DFT results

## Cd3 Mg1 S4 Se2 Zn2 in P3m1
SevenNet-0 (machine-learned potential) results
volume of the conventional unit cell: 298.4 Å³
number of atoms in the cell: 12
volume per atom: 24.87 Å³

## InNbS2Se2 in Pm
rev-vdW-DF2 results
volume of the conventional unit cell (Z = 1): 145.6 Å³
volume per atom: 24.26 Å³